Computed values

[N12] Mg-Rh-Ga compound MgRh₂Ga (space group No. 225): cell volume V (Z = 4) = 221.0 Å³
[r2SCAN] KNaSO₄ (space group No. 156): unit cell volume (Z = 2) = 193.2 Å³
[r2SCAN+rVV10] platinum phosphide Pt₃P₄ (space group No. 2): unit cell volume (77 atoms) = 1210 Å³, volume per atom = 15.72 Å³
[mBEEF] InGa₃BAs₅ (space group No. 160): volume of the unit cell (hexagonal axes) = 663.0 Å³, number of atoms in the cell = 30
[r2SCAN] barium bismuth oxide BaBi₄O₉ (space group No. 36): volume of the conventional unit cell = 887.0 Å³, number of atoms in the cell = 56
[r2SCAN] Sn₃AsS₂ (space group No. 139): conventional cell volume = 292.7 Å³, number of atoms in the cell = 12
[RPBE] ordered TaNbCTe₀.₅S₀.₅ (space group No. 25): unit cell volume (8 atoms) = 122.7 Å³
[r2SCAN] Ti-Ir-Be compound TiIr₂Be (space group No. 225): cell volume = 207.4 Å³, number of atoms in the cell = 16, volume per atom = 12.96 Å³
[r2SCAN+U] barium chloride BaCl₂ (space group No. 225): unit cell volume = 1151 Å³, number of formula units Z = 12, volume per atom = 31.97 Å³
[HSE06] Ca₂TiGeO₆ (space group No. 87): volume of the conventional unit cell (20 atoms) = 214.2 Å³
[SevenNet-l3i5 (machine-learned potential)] Hf₄Ni₄AlGaSb₂ (space group No. 82): volume of the conventional unit cell = 440.6 Å³, number of formula units Z = 2, volume per atom = 18.36 Å³
[r2SCAN+rVV10] La4SiTe2Se (space group P2/m): volume of the unit cell = 252.6 Å³, number of atoms in the cell = 8